- Ba₄Sn₃O₁₀ (#64): r2SCAN meta-GGA shear modulus 38.2 GPa, Young's modulus 100 GPa, Poisson ratio 0.31, density 6.37 g/cm³, hydrostatic bulk modulus 87.4 GPa, universal anisotropy index 0.33
- Sr₂TmReO₆ (#225): r2SCAN meta-GGA shear modulus 69.7 GPa, Young's modulus 183 GPa, Poisson ratio 0.31, density 7.55 g/cm³, hydrostatic bulk modulus 165 GPa, universal anisotropy index 0.68
- Zr₄MoRuC₂N₂ (#51): r2SCAN meta-GGA shear modulus 155 GPa, Young's modulus 384 GPa
- Sc5Co2In4 (Pbam): r2SCAN meta-GGA shear modulus 52 GPa, Young's modulus 130 GPa
- DyAgSi (#189): r2SCAN meta-GGA shear modulus 60.0 GPa, Young's modulus 149 GPa, Poisson ratio 0.24, density 8.34 g/cm³, hydrostatic bulk modulus 96.5 GPa, universal anisotropy index 0.14
- EuMgH₄ (#36): r2SCAN meta-GGA shear modulus 29.5 GPa, Young's modulus 72.1 GPa, Poisson ratio 0.22, density 4.27 g/cm³, hydrostatic bulk modulus 41.4 GPa, universal anisotropy index 1.1
- ordered W₀.₅Mo₀.₅Si₂ (#123): r2SCAN meta-GGA shear modulus 203 GPa, Young's modulus 469 GPa
- Lu5Ge3 (P63/mcm): r2SCAN meta-GGA shear modulus 65 GPa, Young's modulus 155 GPa
- MgMnP₂O₇ (#2): r²SCAN+U shear modulus 59.2 GPa, Young's modulus 153 GPa, Poisson ratio 0.29, density 3.47 g/cm³, hydrostatic bulk modulus 119 GPa, universal anisotropy index 0.79
- Ta₆MnAl₆ (#166): r2SCAN meta-GGA shear modulus 115 GPa, Young's modulus 283 GPa, Poisson ratio 0.23, density 10.5 g/cm³, hydrostatic bulk modulus 173 GPa, universal anisotropy index 0.05
- ScPt2Zn (I4/mmm): r2SCAN meta-GGA shear modulus 71.7 GPa, Young's modulus 189 GPa, Poisson ratio 0.32, density 13.3 g/cm³, hydrostatic bulk modulus 174 GPa, universal anisotropy index 0.73
- Sc3CoZn2 (P4/mmm): r2SCAN meta-GGA shear modulus 52.0 GPa, Young's modulus 130 GPa, Poisson ratio 0.25, density 5.12 g/cm³, hydrostatic bulk modulus 86.8 GPa, universal anisotropy index 0.77
- Lu₂Mn₃Si₅ (#128): r2SCAN meta-GGA shear modulus 92 GPa, Young's modulus 216 GPa
- LaGeBO5 (P31): r2SCAN meta-GGA shear modulus 64.8 GPa, Young's modulus 169 GPa, Poisson ratio 0.30, density 5.15 g/cm³, hydrostatic bulk modulus 142 GPa, universal anisotropy index 0.07
- Ti₂VO₃(PO₄) (#1): r²SCAN+U shear modulus 54.2 GPa, Young's modulus 143 GPa, Poisson ratio 0.32, density 3.67 g/cm³, hydrostatic bulk modulus 130 GPa, universal anisotropy index 1.1
- U₄Co₃Ni (#25): r2SCAN meta-GGA shear modulus 70 GPa, Young's modulus 181 GPa
- Hf3Zr2TaC4N2 (Pmma): DFT (PBEsol) shear modulus 198 GPa, Young's modulus 478 GPa
- Gd₂Tl (#194): r2SCAN meta-GGA shear modulus 26.6 GPa, Young's modulus 68.6 GPa, Poisson ratio 0.29, density 9.89 g/cm³, hydrostatic bulk modulus 53.5 GPa, universal anisotropy index 0.34
- La₂PtSi₃ (#191): r2SCAN meta-GGA shear modulus 66.6 GPa, Young's modulus 164 GPa, Poisson ratio 0.23, density 7.01 g/cm³, hydrostatic bulk modulus 100 GPa, universal anisotropy index 0.19
- RbTi₆Cl₇ (#143): r²SCAN+rVV10 shear modulus 12 GPa, Young's modulus 32 GPa
- Ba₃VSe₅ (#62): r²SCAN+rVV10 shear modulus 19 GPa, Young's modulus 50 GPa
- AuZnAl4 (P4/mmm): r2SCAN meta-GGA shear modulus 51.1 GPa, Young's modulus 131 GPa, Poisson ratio 0.28, density 5.81 g/cm³, hydrostatic bulk modulus 99.1 GPa, universal anisotropy index 0.60
- Sr2Au3Zn4In (P-4m2): r2SCAN meta-GGA shear modulus 20.5 GPa, Young's modulus 55.9 GPa, Poisson ratio 0.36, density 8.77 g/cm³, hydrostatic bulk modulus 67.5 GPa, universal anisotropy index 0.32
- Ti₂O₃ (#71): r²SCAN+U shear modulus 81 GPa, Young's modulus 213 GPa; vs experiment: Ti2O3 (α-Al2O3 type, R-3c): shear modulus 93.92 GPa (300 K, Hill average of single-crystal constants, ultrasonic pulse)